## MgO, C migration by the interstitial mechanism, rock-salt, charge +4
DFT (r2SCAN) results
remark: this method missed its lab check
3D migration barrier: 2.61 eV

## La6RhPt5 in C2/m
DFT (r2SCAN) results
density of states at the Fermi energy including spin-orbit interaction: 0.49 per eV per atom
E_coh with spin-orbit coupling: 5.60 eV/atom